Task: estimate the r²SCAN+rVV10 shifted to the HSE06 gap result for N2TeS2 (C2/m).
Answer: long-wavelength refractive index 3.11, ε∞ 9.70, real refractive index (589 nm) 3.82, long-wavelength Δn 0.609, birefringence at 589 nm 1.301 and optical absorption edge at 1 μm⁻¹ (direct transitions only) 1.80 eV

Q: What does r2SCAN meta-GGA give for YAl₂Sn₂ (Cmcm, No. 63)?
A: The electric field gradient Vzz at Y is 0.95 ×10²¹ V/m² and the EFG asymmetry (Y) is 0.58.

Task: estimate the r²SCAN shifted to the HSE06 gap result for MgCd2P2 (P-3m1).
Answer: theoretical excess of the optical onset over the energy gap 0.29 eV, optical absorption edge at 10 μm⁻¹ (direct transitions only) 2.09 eV, α_direct at λ = 589 nm 11 per μm and ideal solar cell efficiency for a 0.5 μm thick absorber with direct absorption only 22.4 %

Q: What does r²SCAN+rVV10 give for Ag2ThBr8 (C2/m)?
A: The valence-band hole effective mass at an angle of 7° to the reciprocal axis a* is 0.76 m₀, the hole effective mass at 7° from the c axis is 2.4 m₀ and the hole effective mass along the b axis is 6.3 m₀.

Task: estimate the r2SCAN meta-GGA result for amorphous La73Sr27 oxide (remark: a learned potential made the glass).
Answer: static dielectric constant 22.451

Task: estimate the MACE-MPA-0 (machine-learned potential) result for HfMo₃Cr₂N₆ (P3m1, No. 156).
Answer: lowest q = 0 optical phonon frequency ν_opt (minus sign if imaginary) 70.60 1/cm

Task: estimate the r2SCAN meta-GGA result for Tl₂BaSe₂ (R3̄m, No. 166).
Answer: incompressibility 22 GPa

Task: estimate the HSE06 hybrid DFT result for GaHfS (P4/nmm).
Answer: theoretical VBM–CBM gap 0.00 eV

Q: What does SevenNet-0 (machine-learned potential) give for KLi₂BiS₄ (I4̄2m, No. 121)?
A: The E_f is -0.71 eV/atom.

Q: What does r²SCAN with HSE06's shift give for amorphous silicon boron zirconium oxynitride (B/(Si+B+Zr) = 0.24, Zr/(Si+B+Zr) = 0.06, N/(N+O) = 0.22) (remark: a learned potential made the glass)?
A: The theoretical optical gap E_opt from Tauc extrapolation is 5.108 eV and the optical constant n at 633 nm is 1.596.

Task: estimate the SOGGA11 result for CaHfCu₄Al₂ (P6̄m2, No. 187).
Answer: volume 18.1 Å³/atom

Task: estimate the r2SCAN meta-GGA result for Mn₅Co₂₄ (I4̄3m, No. 217).
Answer: incompressibility 192 GPa

Task: estimate the DFT-LDA result for a neutral U vacancy in UWB4 (Cmmm) (24-atom cell) (remark: doubtful).
Answer: net magnetic moment of the simulation cell (spin only) 0.969 μB

Q: What does r2SCAN meta-GGA give for Mg₄BiSbN (Cmcm, No. 63)?
A: The bare conduction-electron plasma energy Ep is 3.07 eV, the smallest principal Drude plasma energy ħω_p is 2.66 eV, the lowest volume plasmon energy Ep is 14.04 eV, the solar absorptivity of the opaque material is 59 %, the visible light transmittance of a 10 nm film is 60 % and the width of the hyperbolic frequency range is 0.00 eV.

Q: What does rev-vdW-DF2 give for neutral antisite magnesium on the lanthanum sublattice in MgLa₃O (Pm3̄m, No. 221) (supercell size: 40 atoms)?
A: The density of states within about 0.4 eV of the Fermi energy is 0.808 states/eV per atom.

Q: What does r2SCAN meta-GGA give for FrAuTl₂ (Cmcm, No. 63)?
A: The volume-normalized absorption cross section of a small nanosphere in water (400–700 nm) is 17 μm²/μm³ and the volume-normalized absorption cross section of a small nanosphere in water (700–1350 nm) is 9.8 μm²/μm³.